[r2SCAN] AgScP2O7 (No. 5): O 2p electron count per atom (filled states) = 5.0, O 2p-band center vs. VBM (occupied states) = -4.44 eV
[r2SCAN+U+rVV10] V(C4O4)(OH)·3H2O (No. 2): O 2p electron count per atom (filled states) = 4.9, O 2p-band center vs. VBM (occupied states) = -5.10 eV
[r2SCAN] Rh2IrInB (P4/mmm): Rh 4d electron count per atom (filled states) = 8.3, rhodium 4d band centre (filled states only, Fermi level at zero) = -2.75 eV, Ir 5d electron count per atom (filled states) = 8.0, iridium 5d band centre (filled states only, Fermi level at zero) = -3.03 eV, In 5s electron count per atom (filled states) = 1.1, indium 5s band centre (filled states only, Fermi level at zero) = -6.56 eV
[r2SCAN] Ni21SnB20 (Pm-3m): Ni 3d electron count per atom (filled states) = 8.8, nickel 3d band centre (filled states only, Fermi level at zero) = -2.26 eV, Sn 5s electron count per atom (filled states) = 1.8, tin 5s band centre (filled states only, Fermi level at zero) = -6.86 eV, Sn 5p electron count per atom (filled states) = 2.5, tin 5p band centre (filled states only, Fermi level at zero) = -3.57 eV
[r2SCAN] PaFeSi2 (No. 62): Pa 6d electron count per atom (filled states) = 3.4, protactinium 6d band centre (filled states only, Fermi level at zero) = -3.31 eV, Pa 5f electron count per atom (filled states) = 1.6, protactinium 5f band centre (filled states only, Fermi level at zero) = -1.20 eV, Fe 3d electron count per atom (filled states) = 7.0, iron 3d band centre (filled states only, Fermi level at zero) = -1.93 eV
[r2SCAN] ScNi5As (No. 123): As 4p electron count per atom (filled states) = 3.9, arsenic 4p band centre (filled states only, Fermi level at zero) = -5.41 eV
[r2SCAN+U] LaUPu2O8 (No. 47): U 5f electron count per atom (filled states) = 2.5, U 5f-band center vs. VBM (occupied states) = -1.93 eV, Pu 6d electron count per atom (filled states) = 1.3, Pu 6d-band center vs. VBM (occupied states) = -4.09 eV, Pu 5f electron count per atom (filled states) = 4.7, Pu 5f-band center vs. VBM (occupied states) = -2.05 eV
[r2SCAN] TaFeCo (No. 74): Ta 5d electron count per atom (filled states) = 4.1, tantalum 5d band centre (filled states only, Fermi level at zero) = -2.65 eV, Fe 3d electron count per atom (filled states) = 6.7, iron 3d band centre (filled states only, Fermi level at zero) = -2.91 eV, Co 3d electron count per atom (filled states) = 7.8, cobalt 3d band centre (filled states only, Fermi level at zero) = -2.54 eV
[r2SCAN+rVV10] Ag4TiSe4 (No. 121): Ag 4d electron count per atom (filled states) = 9.8, Ag 4d-band center vs. VBM (occupied states) = -3.74 eV, Ti 3d electron count per atom (filled states) = 2.8, Ti 3d-band center vs. VBM (occupied states) = -2.43 eV, Se 4p electron count per atom (filled states) = 4.8, Se 4p-band center vs. VBM (occupied states) = -3.07 eV
[r2SCAN] In3Ga3Sn (No. 176): In 5s electron count per atom (filled states) = 1.3, indium 5s band centre (filled states only, Fermi level at zero) = -4.42 eV, In 5p electron count per atom (filled states) = 1.6, indium 5p band centre (filled states only, Fermi level at zero) = -4.00 eV, Ga 4s electron count per atom (filled states) = 1.3, gallium 4s band centre (filled states only, Fermi level at zero) = -5.06 eV
[r2SCAN+rVV10] AgInP2Se6 (No. 163): Se 4p electron count per atom (filled states) = 4.4, Se 4p-band center vs. VBM (occupied states) = -2.83 eV
[r2SCAN] CdCoIO6 (No. 149): O 2p electron count per atom (filled states) = 4.9, O 2p-band center vs. VBM (occupied states) = -3.65 eV
[r2SCAN+U] MgCr3(SO4)6 (No. 146): Cr 3d electron count per atom (filled states) = 4.0, Cr 3d-band center vs. VBM (occupied states) = -2.64 eV, S 3p electron count per atom (filled states) = 1.2, S 3p-band center vs. VBM (occupied states) = -6.70 eV, O 2p electron count per atom (filled states) = 4.9, O 2p-band center vs. VBM (occupied states) = -3.45 eV
[r2SCAN] BaCu2Ag (R-3m): Ba 5p electron count per atom (filled states) = 6.0, barium 5p band centre (filled states only, Fermi level at zero) = -14.09 eV, Cu 3d electron count per atom (filled states) = 9.8, copper 3d band centre (filled states only, Fermi level at zero) = -2.70 eV, Ag 4d electron count per atom (filled states) = 9.9, silver 4d band centre (filled states only, Fermi level at zero) = -5.09 eV
[r2SCAN+U+rVV10] RbAgCoCl4 (No. 11): Rb 4p electron count per atom (filled states) = 6.0, Rb 4p-band center vs. VBM (occupied states) = -9.51 eV, Ag 4d electron count per atom (filled states) = 9.9, Ag 4d-band center vs. VBM (occupied states) = -1.55 eV, Co 3d electron count per atom (filled states) = 7.2, Co 3d-band center vs. VBM (occupied states) = -3.22 eV
[r2SCAN] CrPt12Cu3 (P4/mmm): Cr 3d electron count per atom (filled states) = 4.9, chromium 3d band centre (filled states only, Fermi level at zero) = -2.28 eV, Pt 5d electron count per atom (filled states) = 9.0, platinum 5d band centre (filled states only, Fermi level at zero) = -3.51 eV, Cu 3d electron count per atom (filled states) = 9.7, copper 3d band centre (filled states only, Fermi level at zero) = -2.33 eV